Computed values

HSE predicts that Y2SbSe (P4/mmm) has a volume of 26.8 Å³ per atom.

r²SCAN gives Ni$_{9}$InSb$_{2}$ (Cmcm, orthorhombic) a mean energy of a set of vacancies of 0.73 eV.